First-principles data

compound	space group	functional	computed E$_{g}$ (direct) [eV]	computed band gap including spin-orbit coupling [eV]
monoclinic RbCrSnS$_{4}$	Pm, No. 6	HSE06	2.35	2.03